Computed values

Q: What does evGW0@r2SCAN give for Al4InAs2Sb3 (Cm)?
A: The calculated band gap is 1.67 eV.

Q: What does r2SCANh give for Ru4PrP12 (Im-3, cubic)?
A: The formation energy is -0.80 eV per atom.